Simulation summary

r2SCAN+rVV10 run on RbInGe (space group P6_3/mmc), element: In finished: field gradient Vzz at In = 19.60 10²¹ V/m², asymmetry η of the gradient at In = 0.00, quadrupole coupling of ¹¹⁵In = 365.83 MHz, frequency of ¹¹⁵In's highest NQR line = 60.97 MHz